We ran r2SCAN on YZr2Zn6 (space group P6/mmm) and found that its principal EFG component V_zz at the Zn site is 6.07 ×10²¹ V/m², its Zn-site field-gradient asymmetry parameter is 0.13, its Zn NQCC (absolute value) is 17.9 MHz and its highest nuclear quadrupole resonance frequency of zinc is 5.36 MHz.